{"formula": "Al3 Co3 Ni2", "sg": "P4/mmm, no. 123", "xc": "DFT-r2SCAN", "volume of the unit cell [Å³]": 92.72, "number of formula units Z": 1, "volume per atom [Å³]": 11.59}
{"formula": "TaTiN", "sg": "P4/nmm", "xc": "HISS+SOC", "conventional cell volume (6 atoms) [Å³]": 74.70}
{"formula": "δ-NbN", "xc": "BLYP", "unit cell volume (Z = 4) [Å³]": 91.90, "volume per atom [Å³]": 11.49}
{"formula": "Hf3Ti5N4", "sg": "Amm2", "xc": "DFT-PBEsol", "unit cell volume [Å³]": 316.3, "number of formula units Z": 2}